Computed values

ZrTaCo (Fmmm)
functional: r2SCAN
distance to the convex hull: 72 meV/atom
crystal binding energy relative to isolated atoms: 6.27 eV per atom
DOS at the Fermi level: 0.81 per eV per atom
Sommerfeld parameter γ from the bare DOS at E_F: 5.73 mJ/(mol K²)
calculated density: 11.08 g/cm^3
E_form (SOC): -0.151 eV per atom

MnFePdNi (P3m1)
functional: PBEsol+DMFT
electronic heat capacity coefficient: 23.508 mJ/(mol K²)

1T-PdS2
functional: r²SCAN+rVV10
distance to the convex hull: 93 meV/atom
crystal binding energy relative to isolated atoms: 3.78 eV per atom
DOS at the Fermi level: 0.27 per eV per atom
Sommerfeld parameter γ from the bare DOS at E_F: 1.89 mJ/(mol K²)
calculated density: 5.38 g/cm^3
measured: PdS2 (Pbca): density 4.91 g/cm³

Lu3NiGa2Ge3 (P-62m)
functional: PBEsol+DMFT
electronic heat capacity coefficient: 10.359 mJ/(mol K²)

YCr2SiC (Cmcm)
functional: r2SCAN
distance to the convex hull: 1 meV/atom
crystal binding energy relative to isolated atoms: 5.10 eV per atom
DOS at the Fermi level: 0.41 per eV per atom
Sommerfeld parameter γ from the bare DOS at E_F: 4.85 mJ/(mol K²)
calculated density: 5.21 g/cm^3

Ni4Cu(110) slab (I4/m), t_film = 3.9 Å
functional: PBEsol+DMFT
electronic heat capacity coefficient: 152.90 mJ/(mol K²)

SrMoO4 (P2_1/c)
functional: r2SCAN
vibrational contribution to the entropy at 50 K: 16.8 J/(mol K)
vibrational contribution to the entropy at 100 K: 49.8 J/(mol K)
vibrational contribution to the entropy at 200 K: 106.2 J/(mol K)
vibrational contribution to the entropy at 298 K: 148.8 J/(mol K)
vibrational contribution to the entropy at 600 K: 237.6 J/(mol K)
vibrational contribution to the entropy at 1000 K: 309.6 J/(mol K)
measured: SrMoO4 (I41/a): standard entropy 30.8 cal/(mol K) (298 K)

Zr4Al3 (P6/mmm)
functional: r2SCAN
vibrational contribution to the entropy at 50 K: 10.5 J/(mol K)
vibrational contribution to the entropy at 100 K: 52.5 J/(mol K)
vibrational contribution to the entropy at 200 K: 137.2 J/(mol K)
vibrational contribution to the entropy at 298 K: 198.1 J/(mol K)
vibrational contribution to the entropy at 600 K: 315.0 J/(mol K)
vibrational contribution to the entropy at 1000 K: 403.2 J/(mol K)